DFT results

formula  space group  case  method  electronic heat capacity coefficient γ [mJ/(mol K²)]
HfMo2PtS8  C2/m  -  PBEsol+DMFT  19.27
TiSe2 (titanium(IV) selenide)  P63mc  -0.8% (0001) biaxial strain  PBEsol+DMFT  2.565